Simulation summary

Compound, Symmetry, Theory, Mean linear thermal expansion at 300 K in the full quasi-harmonic approximation by HSE06 [10⁻⁶/K]
Al2GeMgN4, Pmn21, fully quasi-harmonic phonons in HSE06 (with r²SCAN's k-mesh correction), 3.5